compound, symmetry, theory, remark, result
Ba2PbO, I4/mcm, PBE, -, magnetic moment 0.00 μB per formula unit
K2ReI6, No. 225, PBE, not the ground state, magnetic moment 3.00 μB per formula unit
SrFe12O19, P63/mmc, PBE+U, -, magnetic moment per formula unit 20.00 μB
La3AlO, No. 221, r2SCAN+rVV10, -, magnetic moment per formula unit 0.00 μB
AgCo, No. 166, PBE, another spin order may be lower, net magnetic moment 1.70 μB/formula unit
Ti6GaC, No. 148, r2SCAN, the magnetic order is undecided, magnetic moment per formula unit 1.06 μB
KMgH2(BH4), No. 8, HSE06, -, net magnetic moment 0.00 μB per formula unit
Ni3O4, Fd-3m, r2SCAN, -, magnetic moment 0.00 μB/formula unit
L10 NiFe, P4/mmm, r2SCAN, -, net magnetisation per formula unit 3.52 μ_B
CoMnS3, No. 11, mBEEF, another spin order may be lower, total magnetic moment 2.55 μB/formula unit
YHfNi2, No. 38, r2SCAN, -, total spin moment per formula unit 0.00 μB
FeBr2, No. 164, r2SCAN+U+rVV10, in its own antiferromagnetic order, net magnetic moment 0.00 μB per formula unit
Ti2Au3, No. 12, LDA, another spin order may be lower, total magnetic moment 0.73 μB/formula unit
Lu2TaS6, No. 162, r2SCAN+D4, -, total magnetic moment 0.00 μB/formula unit
Li3TcO5, No. 7, r2SCAN+rVV10, -, total magnetic moment 0.00 μB per formula unit
MgTe, No. 36, r2SCAN+rVV10, -, magnetic moment 0.00 μB/formula unit
Rb3InNp2S6, No. 12, r2SCAN+rVV10, -, total magnetic moment per formula unit 8.00 μB
Cs2MnZr3O8, R3m, r2SCAN+U, -, magnetic moment 0.00 μB/formula unit
BiRuFe2O6, No. 146, MS2, another spin order may be lower, net magnetic moment 1.64 μB/formula unit
KSeF6, No. 166, r2SCAN, -, net magnetisation per formula unit 0.00 μ_B
Rb2C14Te3, P1, r2SCAN+rVV10, -, magnetic moment 0.00 μB/formula unit
KZn(NH2)2F, No. 15, HSE06, -, total spin moment 0.00 μB per formula unit
PdF4, No. 43, r2SCAN+rVV10, -, net magnetic moment 0.00 μB per formula unit
Heusler GdAg2In, -, HISS, other calculations of this phase find no net moment, magnetic moment 7.25 μB/formula unit
Cs2CrS2, No. 72, r2SCAN+rVV10, -, net moment per formula unit 0.00 μB
CsLuO2, No. 129, r2SCANh, -, total magnetic moment per formula unit 0.00 μB
GdMoC2, P63/mmc, r2SCAN, -, magnetic moment 7.05 μB per formula unit
Fe3Ni, Cmmm, SCAN, -, magnetic moment 8.59 μB/formula unit
Cu2Cr3GaO8, No. 166, r2SCAN, another spin order may be lower, magnetic moment 7.0 μB per formula unit
CdI2-type VCl2, -, vdW-DF3-opt2, in its own antiferromagnetic order, magnetic moment 0.00 μB per formula unit
Mn7(As3O6)2(OH)8, No. 148, r2SCAN+U+rVV10, the magnetic order is undecided, magnetic moment 5.00 μB/formula unit
MnAgAl2, No. 123, HSE06, other calculations of this phase find no net moment, total magnetic moment 3.31 μB per formula unit